Computed values

formula & space group & method & hole density of states mass [m_e] & effective density of valence states at 300 K [per cm³] & distance to the next valence band [eV] \\
\hline
monoclinic SnPO$_3$F & P2$_1$/c & r2SCAN+rVV10 & 1.7 & 5.6e+19 & 0.22 \\